Computed values

Within HSE, Rb2BaHfSi2O8 [P-3m1] is found to have a net magnetic moment of 0.00 μB per formula unit. Zr6CN2 [P42/mnm] was studied in r²SCAN, where its net magnetic moment equals 0.00 μB per formula unit.